At the spin-polarised G₀W₀@HSE06 (with r²SCAN+U's spin-orbit coupling added) level, scandium molybdenum nitride (Sc2MoN3) (C222, no. 21) (start: HSE06) shows a fundamental gap from one-shot GW on top of HSE06 including spin–orbit effects of 0.87 eV, a CBM spin splitting (G0W0+SOC, HSE06 starting point) of 0.00 eV and an onset of unoccupied d states measured from E_C (G0W0+SOC, HSE06 starting point) of 0.00 eV.